Simulation summary

At the optB88-vdW level, RhZr₂Mg in No. 99 (external pressure of 6 GPa) shows a cell volume per atom of 19 Å3/atom.
According to r2SCAN meta-GGA, Sr2CoPtN in P4/mmm has a cell volume per atom of 20 Å3/atom.
At the r2SCAN meta-GGA level, Pd6Ga2B in Fm-3m shows a cell volume per atom of 14 Å3/atom.
According to r2SCAN meta-GGA, Hf₈NiTe₆ in No. 59 has a cell volume per atom of 25 Å3/atom.